Task: estimate the r2SCAN+SOC result for Ga2O3 (space group P63/mmc).
Answer: cell volume 101.9 Å³ and number of formula units Z 2

Task: estimate the r²SCAN result for Gd2SnS5 (space group Pbam).
Answer: cell volume 339.8 Å³ and number of formula units Z 2

Q: What does r²SCAN give for rhombohedral MgPtSc8Te8 (magnesium platinum scandium telluride) (space group R-3)?
A: The cell volume V (hexagonal axes) is 1385 Å³, the number of atoms in the cell is 54 and the volume per atom is 25.65 Å³.

Task: estimate the PBE+D3(BJ) result for tetragonal SnCuO2 (tin copper oxide) (space group P4mm).
Answer: cell volume (Z = 1) 61.20 Å³

Task: estimate the GGA-PBEsol result for tetragonal TiMoCN (space group I-4m2).
Answer: unit cell volume 156.0 Å³, number of formula units Z 4 and volume per atom 9.749 Å³

Task: estimate the r²SCAN result for hexagonal intermetallic PdIn (space group P63/mmc).
Answer: conventional cell volume (4 atoms) 80.96 Å³

Q: What does r²SCAN give for Mg3Ta2Mo2Si2N10 (space group P-3m1)?
A: The unit cell volume is 194.4 Å³ and the number of formula units Z is 1.

Task: estimate the r2SCAN+rVV10 result for ZnSnN2 (space group P-4m2).
Answer: cell volume V (4 atoms) 53.44 Å³

Q: What does PBE+D3(BJ) give for trigonal Hf3ZrP4I4 (space group P3m1)?
A: The unit cell volume is 314.3 Å³, the number of formula units Z is 1 and the volume per atom is 26.20 Å³.

Task: estimate the r²SCAN result for monoclinic Na2TiSbO5F (space group Pc).
Answer: unit cell volume 224.4 Å³ and number of formula units Z 2

Q: What does GGA-PBEsol give for monoclinic Li2CrI4 (lithium chromium iodide) (space group C2/m)?
A: The unit cell volume (14 atoms) is 399.5 Å³.

Task: estimate the r²SCAN result for β-quartz germanium oxide (space group P6222).
Answer: volume of the conventional unit cell (9 atoms) 147.1 Å³ and volume per atom 16.34 Å³